Crystal & Space group & Theory & Result \\
\hline
Mg2ZnCuO4 & Pm, no. 6 & PBEsol & unit cell volume 97.47 Å³; number of atoms in the cell 8 \\
lithium aluminum disulfide & P3m1, no. 156 & LDA & unit cell volume (Z = 1) 75.80 Å³ \\
Ni7PdCu4Sn4 & Pmmm & PBEsol & unit cell volume 210.1 Å³; number of formula units Z 1 \\
ScRu3C & Pm-3m, no. 221 & r2SCAN & unit cell volume 66.75 Å³; number of atoms in the cell 5 \\